Simulation summary

Crystal	Space group	Theory	Result
Al2As3Ga	C2221	r²SCAN	lowest optical phonon frequency at Γ (imaginary shown as negative) 82.05 cm^-1; average linear thermal expansion coefficient at room temperature 4.944 ppm/°C; Grüneisen parameter at room temperature 0.688; constant-pressure heat capacity at room temperature 134.46 J/(mol K); standard entropy at 298.15 K 169.62 J/(mol K)
InRu2Zr	Cmmm	PBEsol+DMFT	electronic specific heat coefficient 6.604 mJ/(mol K²)
B3CrV	Cmcm	r²SCAN	energy above hull (E_hull) 0.0 meV per atom; E_coh 5.99 eV/atom; density of states at the Fermi energy 0.40 per eV per atom; band value of the electronic specific heat coefficient 4.65 mJ/(mol K²); crystal density 5.60 g/cm^3
AgCuGa2Se4	I-4	r²SCAN	average linear thermal expansion coefficient at room temperature 8.345 ppm/°C; Grüneisen parameter at room temperature 0.938; constant-pressure heat capacity at room temperature 191.20 J/(mol K); standard entropy at 298.15 K 308.24 J/(mol K)
Ge3Ir4La2Y	P-4m2	r²SCAN	energy above hull (E_hull) 57 meV per atom; E_coh 6.09 eV/atom; density of states at the Fermi energy 0.46 per eV per atom; band value of the electronic specific heat coefficient 11.0 mJ/(mol K²); crystal density 11.28 g/cm^3; formation energy with SOC -0.864 eV/atom
MnNb3Rh4	Pmma	r²SCAN	energy above hull (E_hull) 18 meV per atom; E_coh 5.97 eV/atom; density of states at the Fermi energy 0.67 per eV per atom; band value of the electronic specific heat coefficient 12.64 mJ/(mol K²); crystal density 10.15 g/cm^3
Ce4N3O	Cmmm	r²SCAN	energy above hull (E_hull) 0.0 meV per atom; E_coh 6.22 eV/atom; density of states at the Fermi energy 0.53 per eV per atom; band value of the electronic specific heat coefficient 10.00 mJ/(mol K²); crystal density 7.87 g/cm^3
VW4Cr5	P4/mmm	r²SCAN	energy above hull (E_hull) 147 meV per atom; E_coh 5.29 eV/atom; density of states at the Fermi energy 0.34 per eV per atom; band value of the electronic specific heat coefficient 8.0 mJ/(mol K²); crystal density 12.88 g/cm^3; formation energy with SOC 0.112 eV/atom
Hf3MnN	Cmcm	r²SCAN	energy above hull (E_hull) 37 meV per atom; E_coh 6.27 eV/atom; density of states at the Fermi energy 0.66 per eV per atom; band value of the electronic specific heat coefficient 7.80 mJ/(mol K²); crystal density 12.21 g/cm^3; formation energy with SOC -0.852 eV/atom
Al3AuSc3Sn2	P-62m	r²SCAN	energy above hull (E_hull) 59 meV per atom; E_coh 4.24 eV/atom; density of states at the Fermi energy 0.67 per eV per atom; band value of the electronic specific heat coefficient 14.22 mJ/(mol K²); crystal density 5.99 g/cm^3; formation energy with SOC -0.605 eV/atom
CdMgO2	Pmmn	r²SCAN	lowest optical phonon frequency at Γ (imaginary shown as negative) 97.25 cm^-1; average linear thermal expansion coefficient at room temperature 11.81 ppm/°C; Grüneisen parameter at room temperature 1.830; constant-pressure heat capacity at room temperature 84.12 J/(mol K); standard entropy at 298.15 K 85.60 J/(mol K)
PtSiTi	F-43m	PET-OMAD-S (machine-learned potential)	average linear thermal expansion coefficient at room temperature 6.414 ppm/°C; Grüneisen parameter at room temperature 1.517; constant-pressure heat capacity at room temperature 67.17 J/(mol K); standard entropy at 298.15 K 80.01 J/(mol K)
MnSn(BO3)2	R-3	r2SCAN+U	Cv (T = 50 K) 16 J/(mol K); Cv (T = 100 K) 57 J/(mol K); Cv (T = 200 K) 119 J/(mol K); Cv (T = 298 K) 157 J/(mol K); Cv (T = 600 K) 211 J/(mol K); Cv (T = 1000 K) 233 J/(mol K)
Ge3Rh2	C2/m	r²SCAN	energy above hull (E_hull) 53 meV per atom; E_coh 4.90 eV/atom; density of states at the Fermi energy 0.34 per eV per atom; band value of the electronic specific heat coefficient 4.00 mJ/(mol K²); crystal density 8.70 g/cm^3
Ir4Sc3Y	P4/mmm	r²SCAN	energy above hull (E_hull) 39 meV per atom; E_coh 6.61 eV/atom; density of states at the Fermi energy 0.29 per eV per atom; band value of the electronic specific heat coefficient 5.52 mJ/(mol K²); crystal density 11.83 g/cm^3; formation energy with SOC -0.997 eV/atom
Ag2Mn3O8	C2/m	r2SCAN+U	energy above hull (E_hull) 36 meV per atom; density of states at the Fermi energy 0.21 per eV per atom; band value of the electronic specific heat coefficient 6.4 mJ/(mol K²); crystal density 5.77 g/cm^3